With r2SCAN+U, we obtain for K4Mg3MnF12 (Im-3m) a local magnetic moment on Mn of 4.23 μB.
Calculations on Sc6Ta3C6S2Br (P-3m1) with r2SCAN yield a theoretical density of 6.87 g/cm³, a signed distance to the hull of all other phases (positive above) of 17 meV/atom and a N(EF) of 0.24 per eV per atom.
Calculations on BaSn4Bi (Immm) with r2SCAN yield an imaginary dielectric function ε2 (interband only) at 3 eV of 7.7 and an imaginary dielectric function ε2 (interband only) at 5 eV of 5.6.
With r2SCAN with HSE06 band edges, we obtain for a missing O atom in potassium tellurite (K2TeO3) (P-3) (at the allowed chemical potentials that minimize its formation energy) a formation energy at the VBM for charge state +2 of -2.54 eV, a formation energy at the VBM for charge state +1 of -0.83 eV, a formation energy at the VBM for charge state 0 of 1.15 eV and a formation energy at the VBM for charge state -1 of 5.57 eV.
Calculations on a Zr-on-Sc substitution neighboring a missing Sc atom in cubic scandium oxide (Ia-3) with r2SCAN (remark: the host may rearrange around Zr_Sc–v_Sc(+1)) yield a metastable transition level ε(0/+) measured from the VBM of 1.04 eV.
Calculations on NaLi3Pa4O12 (Im-3) with r2SCAN yield a ηQ(Pa) of 0.00, a zz component of the O electric-field-gradient tensor in its principal axis system of -0.45 ×10²¹ V/m², a ηQ(O) of 0.98, a magnitude of the O quadrupole coupling constant of 0.278 MHz and a highest O NQR frequency of 0.074 MHz.
With LDA, we obtain for a K2S2O5(010) slab (P2_1/m) (12.3 Å slab) (remark: doubtful: it includes the strain energy of another functional's geometry) a γ_surf of 0.35 J/m2.
Calculations on BiAl40N39 (Cm) with HSE06 yield a computed energy gap of 3.32 eV.